crystal, symmetry, case, theory, result
InAlPSb, #115, constrained to the InGaPSb lattice, DFT-HSE06, calculated VBM–CBM gap 0.96 eV
Cs2Ba2NpO6 (cesium barium neptunium oxide), #12, -, r2SCAN+U, μ0M 0.045 T